DFT results

Task: estimate the r²SCAN result for a-Co0.65Fe0.23B0.06Zr0.06 (remark: a learned potential made the glass).
Answer: dens. 8.23 g cm⁻³

Task: estimate the r²SCAN result for ErPdGa5 in No. 123.
Answer: mass per unit volume 8.17 g cm⁻³, decomposition energy (negative if stable) 25 meV per atom and D(E_F) 0.32 per eV per atom

Task: estimate the r²SCAN+rVV10 result for melt-quenched amorphous Te-Sn (10 at.% Sn, balance Te) (remark: a learned potential made the glass).
Answer: dens. 5.83 g cm⁻³

Task: estimate the r²SCAN result for RhAg3Pd2 in No. 123.
Answer: mass per unit volume 11.12 g cm⁻³, mean nearest-neighbour distance 2.769 angstrom, lattice parameter a 2.769 angstrom, unit-cell parameter c 12.45 angstrom and mean bond length between the Ag site and its 12 nearest neighbours 2.825 angstrom